Simulation summary

crystal & space group & case & functional & remark & result \\
\hline
Pt2AuIn2 & #127 & - & DFT (r2SCAN) & - & plasma frequency 6.01 eV; rms Fermi velocity 8.78 ×10⁵ m/s; resistivity times mean free path 12.6 ×10⁻¹⁶ Ω m²; lowest plasma frequency 5.74 eV; highest plasma frequency 6.53 eV; resistivity times mean free path along best axis 10.5 ×10⁻¹⁶ Ω m² \\
Ag2CuRu & #99 & - & DFT (r2SCAN) & - & lowest optical phonon at the zone centre (negative if imaginary) 79.47 cm⁻¹ \\
Pt3Au2Ga8 & #65 & - & DFT (r2SCAN) & - & interband ε2 (0.5 eV) 81; interband ε2 (0.75 eV) 57; interband ε2 (1 eV) 49; interband ε2 (1.25 eV) 40; interband ε2 (1.5 eV) 28; interband ε2 (2 eV) 22 \\
MgCdZn2Se4 & I-42m & - & r²SCAN+rVV10 & - & rms displacement at 298 K (Mg, c) 0.115 Å; rms displacement at 298 K (Mg, perpendicular to c) 0.121 Å; rms displacement at 298 K (Cd, c) 0.125 Å; rms displacement at 298 K (Cd, perpendicular to c) 0.130 Å; rms displacement at 298 K (Zn, c) 0.121 Å; rms displacement at 298 K (Zn, perpendicular to c) 0.121 Å \\
Rb2PaI4Br2 & #12 & - & r²SCAN+rVV10 shifted to the HSE06 gap & - & refractive index at 589 nm (nearly perpendicular to the bc plane) 1.83; refractive index at 589 nm (along b) 1.88; refractive index at 589 nm (at 7° from c) 1.88 \\
gallium nitride (GaN) & - & pair made of Al replacing Ga and Ge replacing Ga (Al(Ga)–Ge(Ga)) & hybrid DFT (HSE06) & - & binding energy (positive if they attract) (Fermi level at the valence band's top) -0.01 eV; binding energy (positive if they attract) (Fermi level at mid-gap) -0.01 eV; binding energy (positive if they attract) (Fermi level at the conduction band's bottom) -0.01 eV; binding energy (positive if they attract) (between neutral defects) -0.01 eV \\
Mn(SO4)2·2H2O & #2 & - & r²SCAN+U+rVV10 & - & other spins edge below the valence band top 0.07 eV; other spins edge above the conduction band bottom 0.83 eV \\
Na2CaMg3Al2S8 (1-10) surface & #1 & - & DFT (r2SCAN) & - & surface energy 0.48 J/m² \\
LaPrS2Cl2 & #99 & 1 + 1 superlattice & M06-SX & - & net moment 0.33 μB per atom \\
FrK2As (111) surface & #225 & - & DFT (r2SCAN) & - & surface ionization energy 1.75 eV \\
InAl2CrS6 & C2/c & - & r²SCAN+SOC & - & magnetic anisotropy constant 0.013 MJ/m³; magnetic anisotropy energy 0.017 meV per magnetic atom; spin magnetisation 0.17 T \\
crystalline AgNi on amorphous HfO2 with 4.5 O/nm² between them & - & - & r²SCAN with HSE06 band edges & a learned potential made the glass; doubtful & hole barrier 2.586 eV \\
Ti2Ni9In & #123 & - & DFT (r2SCAN) & - & states at the Fermi level 0.49 per eV per atom \\
Li2C2 & Immm & - & hybrid DFT (HSE06) & - & electronic permittivity 3.08; refractive index 1.76; birefringence 0.212; reflectance below the gap 0.075; electronic polarisability 4.56 Å³ per formula unit \\
TiNiRuPt & Pmmm & - & DFT (r2SCAN) & - & permittivity at 633 nm (ε1) 9.7; permittivity at 633 nm (ε2) 45 \\
bixbyite yttrium oxide & - & C replacing Y (C(Y)), site 24d at 0.28 0 0.25 & DD-RSH-CAM & - & zero phonon line (hole capture at charge -2) 6.36 eV; relaxation energy (hole capture at charge -2) 1.62 eV; mean phonon energy (hole capture at charge -2) 103 meV; lower bound on the Huang Rhys factor (hole capture at charge -2) 15.7; classical barrier to nonradiative capture (hole capture at charge -2) 3.47 eV; emission peak if radiative (hole capture at charge -2) 4.74 eV \\
ZnMnWO6 & #102 & - & r²SCAN+U shifted to the HSE06 gap & - & refractive index at 589 nm (across c) 2.71; refractive index at 589 nm (along c) 2.74 \\
GaAl3P4 & #215 & Si replacing Ga (Si(Ga)) & hybrid DFT (HSE06) & - & transition level above valence band (+1/0) 2.15 eV; transition level below conduction band (+1/0) 0.16 eV \\
HfTaP & #62 & - & DFT (r2SCAN) & - & shear modulus 110 GPa; Young's modulus 277 GPa; Poisson ratio 0.26; density 13 g/cm³; hydrostatic bulk modulus 196 GPa; universal anisotropy index 0.46 \\
CH7F5N4Zr & #62 & - & r²SCAN+rVV10 & - & hole mass (along a) 16 m_e \\
Ba6Te5Se & #12 & at 600 K & r²SCAN+rVV10 & - & median free path (heat carriers) 15 nm; median speed (heat carriers) 1.6 km/s; median lifetime (heat carriers) 8.3 ps \\
LiNiCrF6 & #102 & - & r²SCAN+U & - & largest atomic moment 2.41 μB; magnetisation 0.12 T; lead of parallel spins over the best other order -6 meV per magnetic atom \\
SrCa2Ge4 & #71 & - & DFT (r2SCAN) & - & elastic constant (C44) 29.2 GPa; elastic constant (C55) 24.0 GPa; elastic constant (C66) 42.3 GPa \\
SrMg6In2 & P4/mmm & - & DFT (r2SCAN) & - & states at the Fermi level per eV per atom of its element (Sr 4d) 0.40; states at the Fermi level per eV per atom of its element (In 5s) 0.069; states at the Fermi level per eV per atom of its element (In 5p) 0.60 \\
Na2CuFeF7 & #9 & - & hybrid DFT (HSE06) & - & theoretical band gap 4.04 eV \\
In2AsP & #65 & - & r²SCAN+rVV10 & - & energy of formation -0.28 eV per atom \\
wolframite-type indium vanadate & - & neutral vanadium-site vacancy (v(V)), V-rich & DFT (r2SCAN) & - & defect formation energy 13.15 eV \\
HoTl3 (100) surface & #221 & terminated by half a layer of Tl, with HoTl beneath & DFT (r2SCAN) & - & tensile surface stress averaged over directions 0.9 N/m \\
Tm2Mo3Si4 & #14 & - & DFT (r2SCAN) & - & reflectance (450 nm) 48 %; reflectance (550 nm) 48 %; reflectance (633 nm) 49 %; reflectance (650 nm) 49 % \\
Ba2Sr2Bi2S & #139 & - & r²SCAN+rVV10 & has imaginary modes & most imaginary phonon frequency -30 cm-1; highest phonon frequency 338 cm-1; highest longitudinal phonon frequency at gamma 338 cm-1 \\
interface between a-Ga2Hf2O7 and Si3Ge & - & - & DFT (r2SCAN) & a learned potential made the glass; this method failed its lab check & insulator density 7.171 g/cm³; insulator's optical permittivity 3.766 \\
Sr2LaF7 & #156 & - & DFT (r2SCAN) & signs depend on the cell's orientation & ions' part of the Pockels coefficient (r22) -1.19 pm/V; ions' part of the Pockels coefficient (r33) -0.56 pm/V; ions' part of the Pockels coefficient (r13) -0.24 pm/V; ions' part of the Pockels coefficient (r51) 0.06 pm/V \\